At the PET-MAD, Reuss's bound at 300 K, on a structure that the potential relaxed and DFT didn't level, wurtzite GaN (P63mc, #186) shows a bulk modulus of 183 GPa. When GaN (P63mc) is measured, the bulk modulus is 195 GPa (wurtzite).
At the r²SCAN shifted to the HSE06 gap level, LiNpF5 (C2/c) shows an onset of direct absorption at 1 per μm of 5.34 eV, a computed onset above band gap of 1.19 eV, an onset of direct absorption at 10 per μm of 7.91 eV, a direct absorption at 589 nm of 0.00 per μm and an efficiency of an ideal solar cell 0.5 μm thick by direct absorption of 0.0 %.
According to HSE06 + SOC, electron carriers in MgHg4S5 (I-4m2, #119) has a Seebeck coefficient at 300 K (doping 1e+18 per cm³) of -221 μV/K, a Seebeck coefficient at 300 K (doping 1e+19 per cm³) of -77 μV/K and a Seebeck coefficient at 300 K (doping 1e+20 per cm³) of -22 μV/K.
According to HSE06 + SOC, electron carriers in SrAu2SnS4 (I222, #23) has a highest power factor over relaxation time (300 K) of 2.6 ×10¹⁰ W/(m K² s), a highest power factor over relaxation time (600 K) of 6.6 ×10¹⁰ W/(m K² s) and a highest power factor over relaxation time (900 K) of 11 ×10¹⁰ W/(m K² s).
At the DFT-r2SCAN level, Sc3RhPd2Sn3 (P-62m) shows a shear modulus of 56.0 GPa, a Young's modulus of 145 GPa, a Poisson ratio of 0.30, a density of 7.79 g/cm³, a hydrostatic bulk modulus of 117 GPa and a universal anisotropy index of 0.27.
At the DFT-r2SCAN level, Ca2Mg3Ir2 (C2/m) shows a colour CIELAB (L*) of 79, a colour CIELAB (a*) of 2, a colour CIELAB (b*) of 6 and a colour CIELAB (C*) of 6.
According to M06-SX, NiAs-type MgTe (+1.5% (0001) biaxial strain) has a mean electron mass of 0.27 m_e.
At the r²SCAN+rVV10 level, P6222 NbSi2(10-10) on Cmcm AgCuS(010) shows a shortest distance across of 2.42 Å and an interface dipole of -1.68 eV.
According to DFT-PBEsol, Zn5SSe4 (I-4, #82) has a hole mass (harmonic mean over directions) of 0.246 m_e, a shear modulus (Hill average) of 29.96 GPa, a Young's modulus (Hill average) of 78.31 GPa, an elastic constant C11 of 100.6 GPa and an elastic constant C12 of 47.05 GPa.
At the r²SCAN+U level, SrCo(PO4)2 (C2/m, #12) shows a quadrupole coupling size (Co) of 112 MHz, a highest NQR line (Co) of 23.8 MHz, a field gradient Vzz (P) of -2.43 ×10²¹ V/m² and a field gradient's asymmetry (P) of 0.34.
According to DFT-r2SCAN, Pd4S (P-421c) has a plasma energy of 2.7 eV, a root mean square Fermi speed of 0.29 ×10⁶ m/s, a states of both spins at Fermi level of 0.48 per eV per atom, an electron phonon coupling lambda of 0.36, a transport electron phonon coupling of 0.36 and a phonon energy below which half of the transport coupling lies of 13 meV.
At the HSE12s level, Ti2CN (P-1, #2) shows a density of states within about 0.4 eV of the Fermi level of 0.244 states/eV per atom.
At the DFT-r2SCAN level, Ca3Pd6In2 (Im-3m, #229) shows a wavelength (dip in reflectance) of 440 nm and a reflectance (dip in reflectance) of 43 %.
At the CHGNet 0.3.0 (machine-learned potential) level, K2PdO2 (Immm, #71) shows a volume of 17 Å³/atom.
According to r²SCAN+U, KTl2UBr6 (R3, #146) has an electrons per atom (filled shells, U 5f) of 3.2, a band centre from the valence band top (filled shells, U 5f) of -0.08 eV, an electrons per atom (filled shells, Br 4p) of 5.4 and a band centre from the valence band top (filled shells, Br 4p) of -3.25 eV.
According to r²SCAN + SOC, AgPdRhO4 (Imma) (remark: The undoped crystal's own electrons and holes change the coefficient by 10 μV/K or more up to 10¹⁸ per cm³ at 300 K, up to 10²⁰ at 600 K and up to 10²¹ at 900 K, and the second set's often at heavier doping and lower temperature too. Those values, of which some even have their sign reversed, hang on the gap, and on giving electrons and holes the same relaxation time. r2SCAN usually makes a gap too narrow. HSE06 gives these bands a gap of 1.21 eV) has a undoped carriers of each sign (300 K) of 3.5e+17 per cm³, a undoped carriers of each sign (600 K) of 1.8e+19 per cm³ and a undoped carriers of each sign (900 K) of 1.1e+20 per cm³.
At the DFT-r2SCAN level, Ba6Y2W3O18 (R-3m, #166) shows an energy above hull of 0.0 meV/atom, a cohesive energy of 6.43 eV/atom, a density of 7.11 g/cm³ and a formation energy with spin-orbit coupling of -3.127 eV/atom.
At the DFT-PBEsol level, beta-NaFeO2 shows a spin moment of Fe of 3.13 μB. In experiments on NaFeO2 (Pna21), the ordered moment is 4.2 μB (β, for Fe, 290 K).
At the DFT-r2SCAN level, a (010) slab of Au2P3 (C2/m, #12) (outermost layer a half layer of Au, subsurface 2 P) shows an outer atoms move out from slab middle (Au) of -0.70 Å.
According to DFT-HSE06, BaYMnS4 (P-1, #2) has a computed band gap of 1.2 eV.
At the r²SCAN+rVV10 level, CaSn2N2 (R-3m) shows a mean electron mass of 0.96 m_e.
According to DFT (LDA), Zr3Bi2As (Cmcm) (on the lattice of Zr3Bi2Sb) has a computed band gap of 0.0 eV.
At the DFT-HSE06 level, Ba2UOsO8 (P-1) shows a computed least direct gap of 1.81 eV, a computed band gap with spin-orbit coupling of 1.82 eV and a computed least direct gap with spin-orbit coupling of 1.82 eV.
According to r²SCAN+U, FeSbO4 (Cmmm) (at 300 K) has a median free path (heat carriers) of 59 nm, a median speed (heat carriers) of 4.0 km/s and a median lifetime (heat carriers) of 14 ps.
According to DFT-HSE06, an indium atom occupying a cadmium lattice site (In_Cd) in Cd4TeSe2S (I-42m, #121) has a transition level above valence band (+1/0) of 1.54 eV and a transition level below conduction band (+1/0) of 0.02 eV.
According to DFT-r2SCAN, a (111) slab of TiCuGa2 (P4/mmm, #123) has a work function of 4.3 eV.
At the DFT-HSE06 level, WIr2 (C2/m, #12) shows a computed band gap of 0.0 eV.
At the r²SCAN+rVV10 level, SnTe (Pnma, #62) (T = 300 K) shows a lattice thermal conductivity (a) of 0.68 W/(m K), a lattice thermal conductivity (b) of 2.1 W/(m K) and a lattice thermal conductivity (c) of 1.3 W/(m K). As measured, SnTe (Fm-3m) has a thermal conductivity of 9.1 W/(m K) (300 K).
According to r²SCAN+rVV10, BaLa2Ge2S8 (Cc, #9) (remark: without LO-TO splitting) has a top optical phonon of 414 cm-1.
At the DFT-r2SCAN level, Sr9Ge3N2 (P-3m1, #164) shows a magnetisation of 0.025 T and a spin polarisation at Fermi level of 16 %.
At the DFT-r2SCAN level, a neutral arsenic antisite on the sulfur site (As_S) in a sheet of SiAsS (36-atom simulation cell, with respect to the elemental phases) shows a defect formation energy of 2.0 eV.
According to DFT-r2SCAN, Li9Al4Sn5 (P-3m1, #164) has an interband ε2 (0.5 eV) of 52, an interband ε2 (0.75 eV) of 39, an interband ε2 (1 eV) of 33, an interband ε2 (1.25 eV) of 27, an interband ε2 (1.5 eV) of 24 and an interband ε2 (2 eV) of 24.